Simulation summary

Ti₄CdAg (#123) by BEEF-vdW -> cell volume V 108.9 Å³, number of formula units Z 1, volume per atom 18.15 Å³